Simulation summary

MnSe2O5 (C2/c)
functional: r²SCAN+U
magnetic moment: 0.00 μB/atom

orthorhombic Rb3AuGe4 (Pmmn, No. 59)
functional: r2SCAN meta-GGA
magnetic moment: 0.00 μB/atom

Sr2MnBr6 (P21/c)
functional: r²SCAN+U+rVV10
magnetic moment: 0.00 μB/atom

GeSe2 (I-42d)
functional: HSE06 hybrid DFT
magnetic moment: 0.00 μB/atom

K2MnBr4Cl2 (C2/m)
functional: r²SCAN+U+rVV10
magnetic moment: 0.00 μB/atom

monoclinic Bi2RuO7 (C2/c, No. 15)
functional: r²SCAN+rVV10
magnetic moment: 0.00 μB/atom

rhombohedral CdFe4V2O12 (R3m, No. 160)
functional: HSE06 hybrid DFT
magnetic moment: 0.00 μB/atom

Mg2RhIrO8 (Cmmm)
functional: r2SCAN meta-GGA
magnetic moment: 0.17 μB/atom